Computed values

compound & symmetry & functional & unscreened Drude plasma frequency ħω_p [eV] & minimum unscreened ħω_p over polarizations [eV] & position of the lowest plasmon resonance [eV] & LSPR quality factor −ε′/ε″ (λ = 633 nm) & solar-weighted absorptance of an optically thick sample [%] & visible light transmittance of a 10 nm film [%] \\
\hline
Sc4Pd3Au & R-3m, No. 166 & DFT (r2SCAN) & 5.72 & 5.55 & 11.08 & 0.98 & 37 & 62 \\